At the HSE06 level, Al4LiMg (space group F-43m) shows a volume of the conventional unit cell of 443.0 Å³, a number of atoms in the cell of 24 and a volume per atom of 18.46 Å³.
At the PBEsol level, LaIr2In2 (space group I4/mmm) shows a cell volume (Z = 2) of 216.1 Å³.
According to r²SCAN, Ba2Br2HgO2 (space group C2/m) has a cell volume V (Z = 2) of 372.5 Å³ and a volume per atom of 26.61 Å³.
According to r²SCAN+rVV10, HgSbTe3Tl (space group Cmc21) has a conventional cell volume (Z = 4) of 769.7 Å³.
At the PBE+D3(BJ) level, Ga2SSe (space group R3m) shows a volume of the unit cell (hexagonal axes) of 276.6 Å³ and a number of atoms in the cell of 12.
According to r²SCAN, B2 HgLa has a cell volume of 59.29 Å³ and a number of formula units Z of 1.
At the r²SCAN level, AsLa3Sb2 (space group P-3m1) shows a volume of the conventional unit cell of 200.4 Å³ and a number of atoms in the cell of 6.
According to r²SCAN, F7RbTl2 (space group I4/mmm) has a volume of the unit cell (Z = 2) of 300.6 Å³.
At the r²SCAN level, HfLi2N9V6 (space group P63/mcm) shows a volume of the unit cell of 317.5 Å³ and a number of formula units Z of 2.
At the HSE06 level, chalcopyrite CuGaTe2 shows a unit cell volume (16 atoms) of 442.2 Å³.
At the PBEsol level, GeO6SnZn2 (space group R3) shows a conventional cell volume (hexagonal axes) of 319.1 Å³, a number of atoms in the cell of 30 and a volume per atom of 10.64 Å³.
At the SevenNet-l3i5 (machine-learned potential) level, HfO6RuSn2 (space group Fm-3m) shows a volume of the unit cell (40 atoms) of 530.3 Å³.
According to r²SCAN, B2BaRh2 (space group Fddd) has a volume of the conventional unit cell of 639.6 Å³ and a number of atoms in the cell of 40.
According to PBE, HgMnF6 (space group R-3) has a unit-cell volume (hexagonal axes) of 351.8 Å³ and a number of formula units Z of 3.
According to PBEsol, H2TeTi (space group Cm) has a unit-cell volume (Z = 2) of 93.27 Å³ and a volume per atom of 11.66 Å³.
According to PBEsol, PdPt2Te6 (space group P-31m) has a unit cell volume (Z = 1) of 217.9 Å³.
According to PBE, AsBaCaLaO6 (space group F-43m) has a cell volume V of 590.9 Å³ and a number of atoms in the cell of 40.
According to r²SCAN+U, Ba2CaMnO6 (space group C2/c) has a volume of the unit cell of 573.6 Å³ and a number of atoms in the cell of 40.
According to r²SCAN, O4ScTa (space group Cmc21) has a volume of the unit cell (24 atoms) of 304.8 Å³.
According to SevenNet-0+D3(BJ) (machine-learned potential), Ag2AsInS4 (space group I-4) has a cell volume of 385.6 Å³ and a number of formula units Z of 2.
At the r²SCAN+rVV10 level, C44H24N4 (space group P-1) shows a conventional cell volume (Z = 1) of 722.9 Å³ and a volume per atom of 10.04 Å³.
At the PBEsol level, La2TaAsO8 (space group Cm) shows a cell volume (Z = 2) of 304.5 Å³ and a volume per atom of 12.69 Å³.
At the PET-OMAD-S (machine-learned potential) level, As2CdSn (space group P-4m2) shows a cell volume of 112.0 Å³ and a number of atoms in the cell of 4.
According to HSE06, Na4O5W (space group P-1) has a unit cell volume (Z = 2) of 240.8 Å³.